Computed values

MnInAl2 (space group I4/mmm); LDA; stiffness matrix element C12: 118.9 GPa; stiffness matrix element C13: 58.82 GPa; stiffness matrix element C33: 200.3 GPa; stiffness matrix element C44: 37.87 GPa; highest spin magnetic moment among all atomic sites: 1.917 Bohr magnetons; magnetocrystalline anisotropy energy E_MCA (positive favors an easy axis): 0.091 meV per atom